DFT results

r²SCAN+rVV10 gives amorphous Al2O3–SiO2 (37.9 mol% Al2O3, 62.1 mol% SiO2) (remark: a learned potential made the glass; this method failed its lab check; its conductivities tend to be low) a Allen-Feldman thermal conductivity at 300 K of 1.06 W/(m K) and a thermal diffusivity at 300 K of 0.526 mm²/s.

r²SCAN+rVV10 predicts that amorphous In73Sn27 oxide (remark: a learned potential made the glass; this method failed its lab check; its conductivities tend to be low) has a Allen-Feldman thermal conductivity at 300 K of 0.791 W/(m K) and a thermal diffusivity at 300 K of 0.319 mm²/s.